crystal, space group, system, method, remark, result
BaTi₄O₉, "Pmmn, no. 59", "manganese at the titanium position, Wyckoff site 4e at 0.25, 0.63, 0.25, growth conditions giving the lowest defect formation energy", r²SCAN with HSE06 band edges, further charges may be stable, E_form at the VBM (q = -1) 3.10 eV; E_form at the VBM (q = -2) 6.54 eV
LaZrNi10, Pmmm, -, r2SCAN, -, absolute value of the nuclear quadrupole coupling constant of zirconium 39.6 MHz; highest pure quadrupole resonance frequency of zirconium 11.8 MHz
ordered Sn₀.₅Ge₀.₅Te, "Pm, no. 6", free holes, HSE06 with spin–orbit coupling, -, thermoelectric power (TEP) at 600 K with doping of 1e+19 per cubic centimetre 245 μV K⁻¹; thermoelectric power (TEP) at 600 K with doping of 1e+20 per cubic centimetre 166 μV K⁻¹; thermoelectric power (TEP) at 600 K with doping of 1e+21 per cubic centimetre 61 μV K⁻¹
Ni₅O₈, "C2/m, no. 12", -, r²SCAN+U, -, energy above the hull (EAH) 83 meV atom⁻¹; calculated density 5.69 g cm⁻³